DFT results

## Ag3InCl8 [C2/m]
hybrid DFT (HSE06) results
theoretical electronic band gap: 0.00 eV

## Ne63Cu [Fm-3m]
rev-vdW-DF2 results
remark: the magnetic order is undecided
total magnetic moment per atom: 0.02 μB per atom

## scheelite-type BaWO₄, Sm substituting for Ba
r2SCAN with HSE06 band edges results
remark: further charges may be stable
non-4f unpaired-electron count for net charge +1: 0.00
non-4f unpaired-electron count for net charge 0: 1

## Ag3 Ca1 Zn2 [No. 194]
DFT (r2SCAN) results
optical reflectivity R at 450 nm: 75 %
optical reflectivity R at 550 nm: 80 %
optical reflectivity R at 633 nm: 77 %
optical reflectivity R at 650 nm: 78 %

## I4/mmm In(110) on P2/c ScTaO4(110), fit 2
r2SCAN+rVV10 results
remark: this method failed a lab check: work of separation
ideal work of separation: 0.412 J/m²

## Cu1 Sb1 Sn2 [No. 166]
PET-OMat-S (machine-learned potential) results
single-crystal elastic constant C44: 28.05 GPa
ν_H: 0.367
longitudinal wave speed c_L in a polycrystal: 3.292 km s⁻¹
aggregate shear-wave velocity V_S: 1.509 km s⁻¹
Debye characteristic temperature from elastic data: 174.4 K

## scheelite-type ScVO4 [I41/a], +1.5% biaxial strain in the (001) plane, other dimensions held
DFT (PBEsol) results
strain energy: 6.117 meV per atom
average in-plane stress (tensile positive): 6.090 GPa

## 53ZnO·47SnO₂ glass
r2SCAN+rVV10 results
remark: a learned potential made the glass
harmonic heat capacity at 100 K: 0.187 J/g·K
harmonic heat capacity at 150 K: 0.272 J/g·K
harmonic heat capacity at 200 K: 0.337 J/g·K
harmonic heat capacity at 250 K: 0.386 J/g·K
harmonic heat capacity at 300 K: 0.420 J/g·K
harmonic heat capacity at 400 K: 0.464 J/g·K

## Fe8 Mn1 O16 Zn3 [No. 115]
r2SCAN+U results
F_vib including zero-point energy at 50 K: 65 meV per atom
F_vib including zero-point energy at 100 K: 64 meV per atom
F_vib including zero-point energy at 200 K: 56 meV per atom
F_vib including zero-point energy at 298 K: 41 meV per atom
F_vib including zero-point energy at 600 K: -42 meV per atom
F_vib including zero-point energy at 1000 K: -207 meV per atom

## Al1 Fe3 Rh4 [No. 47]
DFT (r2SCAN) results
average interband ε₂ between 800 and 2500 nm: 24

## Ac3 O6 Y1 [No. 148]
DFT (r2SCAN) results
per-atom electron population of the occupied Y(4d) states: 1.2
VBM-referenced center of mass of the occupied Y 4d partial DOS: -1.70 eV
per-atom electron population of the occupied Ac(6d) states: 1.1
VBM-referenced center of mass of the occupied Ac 6d partial DOS: -1.64 eV
per-atom electron population of the occupied Ac(5f) states: 0.4
VBM-referenced center of mass of the occupied Ac 5f partial DOS: -1.15 eV

## Cl8 Cs1 Hg2 V1 [No. 2]
r2SCAN+rVV10 results
E_above_hull: 39 meV per atom
E_coh: 2.85 eV/atom
theoretical density: 4.25 g cm⁻³
DFT+SOC formation energy: -1.373 eV/atom

## Ba1 F9 Ni2 Rb3 [No. 164]
r2SCAN+U results
total magnetic moment per atom: 0.00 μB per atom

## Ga1 La1 Ni1 [No. 194]
HSEsol results
theoretical electronic band gap: 0.00 eV

## Hg1 Mg2 Se3 [No. 9], Se-on-Hg antisite
r2SCAN+rVV10 with HSE06 band edges results
remark: further charges may be stable
zero-phonon energy for electron capture at a centre of charge +1: 1.53 eV
Franck–Condon shift for electron capture at charge +1: 0.68 eV
average phonon energy ⟨ħω⟩ for electron trapping at a defect of charge +1: 23 meV
lower bound on the HR factor for electron capture at charge +1: 30.0
classical ΔE_b for nonradiative electron capture at charge +1: 0.27 eV
E_em (radiative e⁻ capture, initial charge +1): 0.85 eV

## Zn2MnSbO6 [P1]
r2SCAN+U results
Sb rms displacement from equilibrium along a, ⟨u_a²⟩^(1/2), at 298 K: 0.054 Å
r.m.s. amplitude of vibration of antimony parallel to the b axis at 298 K: 0.055 Å
square root of the c-axis mean-square displacement (MSD) of Sb at 298 K: 0.056 Å
O rms displacement from equilibrium along a, ⟨u_a²⟩^(1/2), at 298 K: 0.074 Å
r.m.s. amplitude of vibration of oxygen parallel to the b axis at 298 K: 0.073 Å
square root of the c-axis mean-square displacement (MSD) of O at 298 K: 0.079 Å